First-principles data

Co2Pd3Zn4 in No. 164 was studied in DFT (r2SCAN), where its unit cell volume equals 119.9 Å³ and its number of formula units Z equals 1.
Within SevenNet-l3i5 (machine-learned potential), V2CGe in No. 160 is found to have a unit cell volume (hexagonal axes) of 143.4 Å³ and a number of atoms in the cell of 12.
ThPt2 in No. 139 was studied in r2SCAN+rVV10, where its unit cell volume (Z = 4) equals 249.5 Å³.
TiIrCu in No. 63 was studied in hybrid DFT (HSE06), where its unit cell volume equals 173.4 Å³ and its number of formula units Z equals 4.
Within PBE+D3(BJ), rock-salt BaS is found to have a unit cell volume (Z = 4) of 259.3 Å³.
CaTiO3 in P4mm was studied in DFT (PBE), where its unit cell volume equals 61.47 Å³ and its number of formula units Z equals 1.
Within DFT (PBE), NaLi3F4 in No. 221 is found to have a unit cell volume (8 atoms) of 78.69 Å³.
Within hybrid DFT (HSE06), MgTi2W in No. 123 is found to have a unit cell volume (4 atoms) of 70.98 Å³.